- Y5Sn2Si2 (space group No. 64): DFT-r2SCAN bulk modulus 64 GPa
- film of cubic FeCo(110) on sillenite Bi12GeO20(110): r2SCAN+rVV10 shortest distance across 1.91 Å, interface dipole 1.01 eV
- GdNi2Ga3 (space group No. 191): DFT-r2SCAN permittivity at 633 nm (ε1) -1.1, permittivity at 633 nm (ε2) 17
- Sc4C3 (space group No. 220), N atom occupying a C lattice site (N_C), at the allowed chemical potentials that minimize its formation energy: r2SCAN with HSE06 band edges (remark: further charges may be stable) formation energy with Fermi level in mid gap 0.81 eV
- SnGe4Si7 (space group No. 156), +1.5% (0001) biaxial strain: vdW-DF2 energy relative to the unstrained cell 4.221 meV/atom, mean in-plane stress, positive in tension 1.941 GPa
- Ca2HoUO6 (space group No. 146): DFT-HSE06 (remark: 4f moments left out) sizes of the largest moments within atomic spheres (U) 0.88 μB
- AcSeCl (space group No. 216): DFT-PBEsol mean electronic relative permittivity 5.155, long-wavelength refractive index (mean over directions) 2.271, birefringence (extraordinary less ordinary index) 0.000
- BaCuAgVS4 (space group No. 5): HSE12 (remark: doubtful) calculated band gap 1.19 eV